Simulation summary

PET-OMat corrected by r²SCAN, by classical dynamics run on B-type Tb2O3 finished: mean linear thermal expansion coefficient from 300 to 1200 K by molecular dynamics with a DFT-corrected potential = 11.1 ×10⁻⁶ K⁻¹